Calculated properties

According to r²SCAN, Na9Li19Si7O28 in P1 has a volume of the conventional unit cell of 648.9 Å³ and a number of atoms in the cell of 63. At the r²SCAN level, RaZnOS in Cmcm, no. 63 shows a conventional cell volume of 331.7 Å³, a number of formula units Z of 4 and a volume per atom of 20.73 Å³. At the r²SCAN level, Lu4Zr3O12 in P-1 shows a cell volume V of 241.9 Å³ and a number of formula units Z of 1. At the r²SCAN level, GaSn in I-4m2, no. 119 shows a unit-cell volume (4 atoms) of 92.31 Å³ and a volume per atom of 23.08 Å³. According to PET-OMat-S (machine-learned potential), SnS2 in Fd-3m has a unit cell volume (48 atoms) of 1163 Å³. According to r²SCAN, LaCu in P63/mmc has a cell volume V of 209.4 Å³ and a number of atoms in the cell of 8. At the r²SCAN level, TiMn2 in Cmcm, no. 63 shows a volume of the conventional unit cell (48 atoms) of 677.3 Å³ and a volume per atom of 14.11 Å³. At the PBEsol level, Y4SeS7 in P1 shows a unit cell volume of 270.7 Å³ and a number of atoms in the cell of 12. According to r2SCAN+rVV10, CsI4 in P21/c has a cell volume V of 912.4 Å³, a number of atoms in the cell of 20 and a volume per atom of 45.62 Å³. According to Stillinger-Weber (force field), Cd8Hg2Te3SSe6 in Pm has a cell volume of 585.2 Å³ and a number of formula units Z of 1. According to AM05, Sr2Al2O5 in C2/m has a unit cell volume (18 atoms) of 230.4 Å³ and a volume per atom of 12.80 Å³. According to PET-OMat-S (machine-learned potential), Co2P in Fm-3m has a unit cell volume (Z = 4) of 137.0 Å³. At the LDA level, VWIr2 in Cmmm shows a volume of the unit cell of 111.3 Å³, a number of formula units Z of 2 and a volume per atom of 13.91 Å³. At the r2SCAN+U level, AgFeF4 in Cmcm shows a volume of the conventional unit cell (24 atoms) of 330.0 Å³ and a volume per atom of 13.75 Å³. According to PBEsol, WSiC2 in I-42d has a unit-cell volume of 185.2 Å³ and a number of atoms in the cell of 16. At the HSE06 level, Nb2CuCS2 in P3m1, no. 156 shows a unit-cell volume of 87.51 Å³ and a number of atoms in the cell of 6. According to r²SCAN, TlCu3S2 in C2/m, no. 12 has a unit-cell volume (Z = 4) of 431.8 Å³. At the MACE-MPA-0 (machine-learned potential) level, Mg2In3GaO8 in R-3m, no. 166 shows a volume of the unit cell (hexagonal axes) of 527.8 Å³ and a number of formula units Z of 3. At the PET-OMat-S (machine-learned potential) level, PtSiGe in Pmn21, no. 31 shows a unit cell volume (6 atoms) of 103.6 Å³. According to r²SCAN, KFeSe2 in C2/c has a volume of the conventional unit cell of 449.9 Å³ and a number of atoms in the cell of 16. At the PET-OMat-S (machine-learned potential) level, CuZr2Sb3 in P-4m2, no. 115 shows a conventional cell volume of 133.3 Å³, a number of formula units Z of 1 and a volume per atom of 22.22 Å³. At the PBE level, CaZn2As2 in P-3m1 shows a conventional cell volume (5 atoms) of 107.1 Å³ and a volume per atom of 21.42 Å³. According to r2SCAN+rVV10, marcasite-type FeSe2 in Pnnm has a volume of the unit cell (6 atoms) of 97.62 Å³. At the PBEsol level, Na2LiBi3ZrS8 in C2/m, no. 12 shows a unit cell volume of 706.4 Å³, a number of formula units Z of 2 and a volume per atom of 23.55 Å³.